Task: estimate the r²SCAN+D3(BJ) result for ordered Cs1.5Rb0.5Te (P-4m2) (under biaxial strain of +1.5% in the (001) plane, other dimensions fixed).
Answer: calculated band gap 2.13 eV

Q: What does r²SCAN+D4 give for orthorhombic LaGaO3?
A: The isotropic shear modulus is 90.3 GPa, the isotropic Young's modulus is 233 GPa, the isotropic Poisson's ratio is 0.289, the elastic constant C11 is 298 GPa, the elastic constant C12 is 109 GPa and the elastic constant C13 is 116 GPa.

Q: What does DFT-r2SCAN give for CaGaAlSe4 (P4/nbm)?
A: The magnetic moment is 0.00 μB per atom.

Task: estimate the r²SCAN+U+rVV10 result for Mn(HSO4)2·H2O (P21/c).
Answer: elastic constant (C11) 61.3 GPa, elastic constant (C12) 11.7 GPa, elastic constant (C13) 17.2 GPa, elastic constant (C22) 59.0 GPa, elastic constant (C23) 24.0 GPa and elastic constant (C33) 41.1 GPa

Task: estimate the DFT-r2SCAN result for NiZr7Te14 (P-3) (remark: the magnetic order is undecided).
Answer: largest atomic moment 0.87 μB, magnetisation 0.01 T, size of the spin polarisation at Fermi level 35 % and lead of parallel spins over the best other order 3 meV per magnetic atom

Q: What does r²SCAN with HSE06 band edges give for a vacant Ca site (Va_Ca) in Ca2ThSi8O20 (I422) (remark: further charges may be stable)?
A: The emission width at 300 K (electron capture at charge -1) is 0.89 eV.

Q: What does DFT-r2SCAN give for La3Co2Ga3 (C2/m)?
A: The volume is 21.9 Å³ per atom.

Task: estimate the DFT-r2SCAN result for antiperovskite Ce3InC.
Answer: mean Bader charge (Ce) 1.25 e, mean Bader charge (In) -1.81 e and mean Bader charge (C) -1.93 e

Q: What does r²SCAN+rVV10, with independent particles give for KTi4Se8 (R-3m)?
A: The film's extinction coefficient k at 365 nm is 0.88 and the film's refractive index n at 365 nm is 2.93.

Task: estimate the r²SCAN+U result for Ba5Mn3O12Cl (P63/m).
Answer: calculated band gap 2.16 eV

Q: What does r²SCAN+D3(BJ)-ATM give for LiNbO3-type MgTiO3 (R3c) (+2% strain along the [11-20] axis, no transverse cell relaxation)?
A: The mean electronic relative permittivity is 4.678 and the long-wavelength refractive index (mean over directions) is 2.163.
Measurements on unstrained MgTiO3 (geikielite (hexagonal), R-3) find a refractive index of 2.19 (mean index).

Task: estimate the DFT-r2SCAN result for TaPt (Pmma).
Answer: magnetic moment 0.00 μB per atom

Task: estimate the DFT-r2SCAN result for Ba2InPuO6 (P-1).
Answer: hole mass (at 5° from c) 2.9 m_e, hole mass (at 10° from the normal to the ac plane) 3.2 m_e and hole mass (at 11° from the normal to the bc plane) 7.7 m_e

Task: estimate the DFT-r2SCAN result for In2Ga5 (C2/m).
Answer: states at the Fermi level 0.35 per eV per atom

Q: What does DFT-r2SCAN give for a Re dopant on an Ag site (Re_Ag) in chalcopyrite AgInSe2 (1 out of 10) (remark: doubtful)?
A: The net spin moment of the cell is 0.250 μB and the largest spin moment on one atom is 0.115 μB.

Q: What does DFT-r2SCAN give for the (11-1) surface of Th3SnO8 (P2/c)?
A: The surface energy is 1.19 J/m².

Task: estimate the PET-OMat-S (machine-learned potential) result for In4GaPAs4 (Imm2) (-2.4% strain along the [010] axis, no transverse cell relaxation) (remark: without LO-TO splitting).
Answer: highest zone-center phonon 307 cm⁻¹

Q: What does DFT-r2SCAN give for Co2Ni6Rh (C2/m)?
A: The states at the Fermi level is 0.93 per eV per atom.

Task: estimate the r²SCAN+rVV10 with HSE06 band edges result for monoclinic V2O5 (001) on trigonal Pd3P2S8 (0001).
Answer: valence offset (film less substrate) -1.92 eV and conduction offset (film less substrate) -1.61 eV

Task: estimate the DFT-r2SCAN result for CsClF6 (R-3m).
Answer: formation energy -1.29 eV per atom

Q: What does DFT-HSE06 give for Ni3As2O8 (P-1) (remark: doubtful: the run may have ended in a false, metastable or unconverged electronic or spin state)?
A: The calculated band gap is 4.21 eV.

Q: What does DFT-r2SCAN give for Ge5SSe3Te (I4mm)?
A: The electron effective mass is 0.21 electron masses.

Task: estimate the r²SCAN with HSE06 band edges result for N on O's site in Ba3(AsO4)2 (R-3m) (site 18h at 0.16 0.84 0.57).
Answer: emission width at 300 K (electron capture at charge 0) 0.65 eV

Q: What does DFT-r2SCAN give for Ca6Sn2NF (Fm-3m)?
A: The electron Frohlich coupling is 0.282, the electron polaron binding is 7.4 meV, the electron polaron mass is 0.11 m_e, the hole Frohlich coupling is 0.323, the hole polaron binding is 8.5 meV and the hole polaron mass is 0.15 m_e.

Q: What does DFT-r2SCAN give for Fe5Pt3 (Cmmm)?
A: The shear modulus is 52.4 GPa, the Young's modulus is 145 GPa, the Poisson ratio is 0.38, the density is 13.2 g/cm³, the hydrostatic bulk modulus is 201 GPa and the universal anisotropy index is 2.0.

Task: estimate the r²SCAN and HSE06 result for CaAg(SeO3)2 (C2/c).
Answer: strongest infrared line 633 cm-1, strongest infrared line's intensity 2357 km/mol, total infrared intensity 5897 km/mol and highest polar longitudinal frequency 870 cm-1

Task: estimate the r²SCAN+rVV10 with HSE06 band edges result for Mg on Al's site in In3AlSb4 (P-43m) (in the growth that favours it most).
Answer: formation energy with Fermi level in mid gap 0.21 eV

Q: What does DFT-r2SCAN give for elpasolite K2LiScF6?
A: The energy above hull is 0.0 meV/atom, the cohesive energy is 4.87 eV/atom and the density is 3.03 g/cm³.

Q: What does r²SCAN+rVV10 give for a film of hexagonal NbAu2 (11-20) on cubic BN (100)?
A: The shortest distance across is 1.94 Å and the interface dipole is -1.81 eV.

Q: What does DFT (LDA) give for V9Zn2Si16 (P1) (near pair) (remark: doubtful: it includes the strain energy of another functional's geometry)?
A: The interaction energy of the pair (negative for attraction) is 0.157 eV.

Task: estimate the DFT-r2SCAN result for the complex formed by an Al dopant on a Si site and an Al dopant on a Si site (Al_Si–Al_Si) in alpha-quartz SiO2.
Answer: binding energy (positive if they attract) (Al_Si(-1) + Al_Si(0) → Al_Si–Al_Si(-1)) 0.36 eV and binding energy (positive if they attract) (Al_Si(-1) + Al_Si(-1) → Al_Si–Al_Si(-2)) -1.34 eV

Task: estimate the r²SCAN+U result for Zr3TiF15 (C2/c).
Answer: energy above hull 0.0 meV/atom and density 4.37 g/cm³